First-principles data

When CsOsF6 in R-3m is calculated with HSE06 hybrid DFT, the cell volume per atom is 20 Å³/atom.